According to rev-vdW-DF2, monoclinic HgCN$_{2}$ (P2$_{1}$/c, #14) has a unit cell volume of 248.1 Å³ and a number of atoms in the cell of 16.
At the DFT-r2SCAN level, hexagonal Hf$_{2}$Se (P6$_{3}$/mmc, #194) shows a unit cell volume of 125.3 Å³ and a number of atoms in the cell of 6.
According to rev-vdW-DF2, PtZrSnSe6 (P-31m) has a unit cell volume of 434.2 Å³ and a number of formula units Z of 2.
At the DFT-PBEsol level, La3YBiSb3 (Amm2) shows a unit cell volume (16 atoms) of 523.5 Å³.
At the DFT-r2SCAN level, tetragonal KIrGe (P4/nmm, #129) shows a unit cell volume of 144.5 Å³ and a number of formula units Z of 2.
At the DFT-r2SCAN level, monoclinic MgCd$_{2}$Te$_{3}$ (Cc, #9) shows a unit cell volume of 833.1 Å³ and a number of formula units Z of 4.
At the DFT-r2SCAN level, cubic LaFeO$_{3}$ (Pm$\bar{3}$m, #221) (remark: doubtful) shows a unit cell volume of 58.57 Å³ and a number of atoms in the cell of 5.
At the DFT-r2SCAN level, rhombohedral CoRh$_{4}$Ge$_{2}$ (R$\bar{3}$m, #166) shows a unit cell volume (hexagonal axes) of 298.2 Å³ and a number of formula units Z of 3.